Calculated properties

Within rVV10, substitutional Cl on the Se site in trigonal TaHfS2Se2 (#164) (1 in every 8 substituted) is found to have an electronic density of states near the Fermi level (within about 0.4 eV) of 0.341 states/eV per atom.
hexagonal In2AgZnZr2 (#187) was studied in HSE06, where its electronic density of states near the Fermi level (within about 0.4 eV) equals 0.419 states/eV per atom.
Within MGGAC, orthorhombic WTiAs2 (#26) is found to have an electronic density of states near the Fermi level (within about 0.4 eV) of 0.395 states/eV per atom.
Substitutional Au on the Rh site in orthorhombic RhZrP (#62) (1 in every 8 substituted) was studied in HSE06, where its electronic density of states near the Fermi level (within about 0.4 eV) equals 0.305 states/eV per atom.
Within PBEsol, monoclinic Sn2Ga6Cu3Ca3Si (#5) (external pressure of 3 GPa) is found to have an electronic density of states near the Fermi level (within about 0.4 eV) of 0.230 states/eV per atom.
Substitutional Sn on the Al site in trigonal AlSrSi2 (#164) (Sn doping level: 25%) was studied in LDA, where its electronic density of states near the Fermi level (within about 0.4 eV) equals 0.305 states/eV per atom.
Within HSE06, a neutral vacant Ti site in O3-TiNaS2 (#166) (supercell of 28 atoms) is found to have an electronic density of states near the Fermi level (within about 0.4 eV) of 0.286 states/eV per atom.
O substituting for N (site 6 of 7) in HfTi3Cr3N7 (I4mm) (14.3% O) was studied in r2SCAN (remark: not the ground state), where its electronic density of states near the Fermi level (within about 0.4 eV) equals 0.377 states/eV per atom, its spin polarization near the Fermi level equals 16.41 %, its net magnetic moment of the simulation cell (spin only) equals 8.746 μ_B and its maximum local spin moment equals 2.974 μ_B.
Substitutional Pb on the Ge site in tetragonal MoGe2 (1 in every 18 substituted) was studied in r2SCAN+rVV10 (remark: doubtful: the average over energy may be far from the value at the Fermi level itself, and can even change the other way), where its electronic density of states near the Fermi level (within about 0.4 eV) equals 0.211 states/eV per atom.
tetragonal NiFeCaSi2 (#119) was studied in HSE12s, where its electronic density of states near the Fermi level (within about 0.4 eV) equals 0.251 states/eV per atom.
Within PBEsol, trigonal ZrCr4Se8 (#164) (spin-polarized, FM) is found to have an electronic density of states near the Fermi level (within about 0.4 eV) of 0.428 states/eV per atom, a spin polarization near the Fermi level of 52.18 % and a maximum local spin moment of 2.739 μ_B.
tetragonal Ga2CuRh4Cr (#123) was studied in r2SCAN+rVV10, where its electronic density of states near the Fermi level (within about 0.4 eV) equals 0.491 states/eV per atom and its maximum local spin moment equals 2.675 μ_B.
Within PBEsol, monoclinic AgCu3Ni (#8) is found to have an electronic density of states near the Fermi level (within about 0.4 eV) of 0.525 states/eV per atom, a G_VRH of 50.55 GPa, a Hill-averaged Young's modulus of 137.7 GPa, a Γ-point frequency of the computational cell's topmost phonon branch of 234.6 1/cm, a mixing energy relative to NiCu4 and NiAg4 in the I4/m structure of 58.16 meV/atom and a polycrystalline Poisson's ratio ν (Hill average) of 0.362.
IrRh5Pt4 (P4/mmm) was studied in BEEF-vdW, where its electronic density of states near the Fermi level (within about 0.4 eV) equals 1.623 states/eV per atom, its G_VRH equals 112.4 GPa, its Hill-averaged Young's modulus equals 291.4 GPa, its c11 equals 399.7 GPa, its c12 equals 134.1 GPa and its c13 equals 182.3 GPa.
Within r2SCAN+D3(BJ), a neutral vacant Ru site (site 1 of 3) in monoclinic Ru3W3NbTa5 (#6) (supercell of 24 atoms) (remark: doubtful: the average over energy may be far from the value at the Fermi level itself, and can even change the other way) is found to have an electronic density of states near the Fermi level (within about 0.4 eV) of 0.433 states/eV per atom.
Within r2SCAN, neutral O in an interstitial position in tetragonal Ni3Pt4V (#139) (supercell of 32 atoms) (remark: doubtful) is found to have an electronic density of states near the Fermi level (within about 0.4 eV) of 0.889 states/eV per atom, a spin polarization near the Fermi level of -45.53 %, a net magnetic moment of the simulation cell (spin only) of 10.21 μ_B and a maximum local spin moment of 1.048 μ_B.
Within r2SCAN, neutral N in an interstitial position in tetragonal GaInCu2Pd2Hf2 (#115) (supercell of 32 atoms) is found to have an electronic density of states near the Fermi level (within about 0.4 eV) of 0.320 states/eV per atom.
Within BEEF-vdW, tetragonal Ag4O3 (#141) (in the unit cell of Cu4O3) is found to have an electronic density of states near the Fermi level (within about 0.4 eV) of 0.390 states/eV per atom.
hexagonal Sn2Pu (#191) was studied in vdW-DF-cx, where its electronic density of states near the Fermi level (within about 0.4 eV) equals 2.116 states/eV per atom, its spin polarization near the Fermi level equals 69.76 % and its maximum local spin moment equals 5.472 μ_B.
A neutral vacant Se site in rhombohedral ScYAsSe (#160) (supercell of 52 atoms) was studied in mBEEF, where its electronic density of states near the Fermi level (within about 0.4 eV) equals 0.476 states/eV per atom.
In the lab, unstrained Rh2USi2 (ThCr2Si2 type, I4/mmm) shows an ordered moment of 1.95 μB (for U). Within r2SCAN, tetragonal Rh2USi2 (#139) ((110) biaxial strain, ε = +1.2%) is found to have an electronic density of states near the Fermi level (within about 0.4 eV) of 0.516 states/eV per atom and a maximum local spin moment of 2.304 μ_B.
orthorhombic NiTi2 (#63) was studied in OFR2, where its electronic density of states near the Fermi level (within about 0.4 eV) equals 1.033 states/eV per atom.
Substitutional Zr on the W site in delta-WN (#187) (1 in every 18 substituted) was studied in HSE06 (remark: doubtful: this method may have relaxed the cell to another structure than the given one), where its electronic density of states near the Fermi level (within about 0.4 eV) equals 0.359 states/eV per atom.
Within r2SCAN, Te substituting for Sb in In2Al2P3Sb (R3m) (1 in 4) is found to have an electronic density of states near the Fermi level (within about 0.4 eV) of 0.188 states/eV per atom.
Within r2SCAN+SOC, a neutral vacant Ti site in trigonal TiSi4TaC6 (#156) (supercell of 48 atoms) is found to have an electronic density of states near the Fermi level (within about 0.4 eV) of 0.214 states/eV per atom.
Pt substituting for Rh in V6RhCu (Pm-3) (1 in 4) was studied in BEEF-vdW, where its electronic density of states near the Fermi level (within about 0.4 eV) equals 1.144 states/eV per atom.
Within LDA, tetragonal GaRhO4 (#109) is found to have an electronic density of states near the Fermi level (within about 0.4 eV) of 0.522 states/eV per atom.
tetragonal Pt5Ti3 (#123) was studied in PBEsol, where its electronic density of states near the Fermi level (within about 0.4 eV) equals 0.576 states/eV per atom.
cubic Hf3As4 (#220) was studied in r2SCAN+SOC, where its electronic density of states near the Fermi level (within about 0.4 eV) equals 0.161 states/eV per atom.
Within WC, rhombohedral Al6GaN3As4 (#160) (in the unit cell of GaAl6N3P4) is found to have an electronic density of states near the Fermi level (within about 0.4 eV) of 0.097 states/eV per atom.
Within HSE06, a neutral Y-on-Ca antisite in CaY2Al9 (R-3m) (48-atom cell) is found to have an electronic density of states near the Fermi level (within about 0.4 eV) of 0.383 states/eV per atom.
orthorhombic Mo2WNbSe8 (#44) was studied in GFN1-xTB (tight binding) (remark: doubtful: the cell's symmetry or starting geometry may have kept it from a lower structure), where its electronic density of states near the Fermi level (within about 0.4 eV) equals 0.351 states/eV per atom.